r2SCAN+rVV10 run on IrAgBi₆ (C2/m) finished: Bader volume averaged over Ir sites = 24.1 Å3, Bader volume averaged over Ag sites = 22.2 Å3, Bader volume averaged over Bi sites = 32.2 Å3